DFT results

Within HSE06, a pair made of C replacing Si and a vacant Si site (C_Si–Va_Si) in beta-trisilicon tetranitride (P63/m) (remark: C_Si–v_Si(+2) can rearrange into a lower defect; the host may rearrange around C_Si–v_Si(+2); C_Si–v_Si can rearrange into a lower defect; v_Si can rearrange into a lower defect) is found to have a binding energy for Fermi energy at the valence band edge (isolated defects minus complex) of 2.90 eV.

Within HSE06, a pair made of a substitutional Zn dopant and an interstitial Cr atom (Zn_Si–Cr_i) in elemental silicon (Si) is found to have a binding energy for (Zn_Si-Cr_i)• formed from Zn_Si× + Cr_i• (isolated defects minus complex) of 1.61 eV, a binding energy for (Zn_Si-Cr_i)× formed from Zn_Si′ + Cr_i• (isolated defects minus complex) of 1.52 eV and a binding energy for (Zn_Si-Cr_i)′ formed from Zn_Si′′ + Cr_i• (isolated defects minus complex) of 1.27 eV.

Si on Hf's site next to interstitial Li in monoclinic HfO2 (P21/c) was studied in PBE0, where its binding energy for (Si_Hf-Li_i)• formed from Si_Hf× + Li_i• (isolated defects minus complex) equals 1.09 eV.

A pair made of F replacing C and Sc replacing Si (F_C–Sc_Si) in 4H-carborundum was studied in HSE06, where its binding energy for Fermi energy at the valence band edge (isolated defects minus complex) equals 2.35 eV, its binding energy for Fermi energy at mid-gap (isolated defects minus complex) equals 2.00 eV, its binding energy for Fermi energy at the conduction band edge (isolated defects minus complex) equals 1.95 eV and its binding energy for neutral defects (isolated defects minus complex) equals 4.38 eV.

Y on Zr's site next to Y on Zr's site in monoclinic ZrO2 (P21/c) was studied in PBE0 (remark: the host may rearrange around Y_Zr–Y_Zr(+2); the host may rearrange around Y_Zr(+1)), where its binding energy for (Y_Zr-Y_Zr)•• formed from Y_Zr• + Y_Zr• (isolated defects minus complex) equals 1.22 eV.

Al on Si's site next to interstitial K in α-quartz SiO2 (P3221) was studied in HSE06 (remark: the host may rearrange around Al_Si–K_i(-2); some electrons of Al_Si–K_i(-2) may be the host's own; the host may rearrange around K_i(-1)), where its binding energy for Fermi energy at the conduction band edge (isolated defects minus complex) equals 0.01 eV.

Within HSE06, a pair made of C replacing Al and Zn replacing Al (C_Al–Zn_Al) in alpha-aluminium oxide (remark: C_Al–Zn_Al(-6) has rearranged away from the named sites; the host may rearrange around C_Al–Zn_Al(-6); C_Al–Zn_Al(-6) may not be converged; the host may rearrange around C_Al(-3)) is found to have a binding energy for (C_Al-Zn_Al)′′′′′′ formed from C_Al′′′ + Zn_Al′ + 2 e⁻ (isolated defects minus complex) of 2.22 eV.

Within HSE06, C on O's site next to interstitial H in beta-Ga2O3 (C2/m) is found to have a binding energy for (C_O-H_i)• formed from C_O× + H_i• (isolated defects minus complex) of 0.11 eV and a binding energy for (C_O-H_i)′ formed from C_O′′ + H_i• (isolated defects minus complex) of 2.52 eV.